formula & symmetry & theory & result \\
\hline
Y$_{4}$GeSiS$_{2}$ & I-4m2, No. 119 & r²SCAN & unit cell volume 374.1 Å³; number of formula units Z 2 \\
V & Im-3m, No. 229 & GGA-PBE & unit cell volume (2 atoms) 27.07 Å³ \\
V$_{4}$Rh$_{5}$Pt$_{4}$ & I4/m, No. 87 & r²SCAN & unit cell volume (Z = 2) 364.0 Å³ \\
LaBiFe$_{2}$O$_{6}$ & R32, No. 155 & GGA-PBEsol & unit cell volume (hexagonal axes) 333.7 Å³; number of formula units Z 3 \\
ScAlGe & P-62m, No. 189 & OFR2 & unit cell volume 158.4 Å³; number of atoms in the cell 9 \\
LaYTe$_{2}$ & R-3m, No. 166 & r2SCAN+rVV10 & unit cell volume (hexagonal axes, Z = 3) 374.6 Å³; volume per atom 31.22 Å³ \\
Sr2TlInBr5Cl & P1 & GGA-PBEsol & unit cell volume 367.1 Å³; number of formula units Z 1 \\
PbGaSbO$_{4}$ & P4$_{2}$/m, No. 84 & r²SCAN & unit cell volume 426.4 Å³; number of formula units Z 4 \\
Ta$_{2}$Co$_{3}$ & Fdd2, No. 43 & PET-OMat-S (machine-learned potential) & unit cell volume (40 atoms) 537.5 Å³ \\
LiIn3AlP3TeS & Imm2 & r2SCAN+rVV10 & unit cell volume (20 atoms) 496.6 Å³; volume per atom 24.83 Å³ \\
KAlGe & P4/nmm, No. 129 & GGA-PBEsol & unit cell volume (6 atoms) 150.2 Å³ \\
ZrNi7 & P-6m2 & r²SCAN & unit cell volume (8 atoms) 93.56 Å³; volume per atom 11.69 Å³ \\